First-principles data

Q: What does r²SCAN with HSE06 band edges give for the point defect $\mathrm{H_{i}}$ in H10 Mg3 Rb4 (Cmce)?
A: The zero-phonon line for hole capture in charge state -1 is 2.49 eV and the E$_{rel}$ (h⁺ capture at q = -1) is 1.91 eV.

Q: What does r²SCAN with HSE06 band edges give for the point defect $\mathrm{Be_{B}}$ in B4 O11 Sc2 Sr2 (P$\bar{1}$) (Wyckoff 2i, at 0.15 0.84 0.9 in direct coordinates) (remark: further charges may be stable)?
A: The zero-phonon energy for electron capture at a centre of charge 0 is 5.22 eV, the relaxation energy for electron capture in charge state 0 is 1.42 eV, the mean phonon energy of the q → q − 1 electron-capture transition with q = 0 is 72 meV, the lower limit on the Huang–Rhys factor for electron capture by a center of charge 0 is 19.6, the classical NMP barrier (e⁻ capture, initial charge state 0) is 2.54 eV and the emission maximum assuming radiative electron capture by a center of charge 0 is 3.80 eV.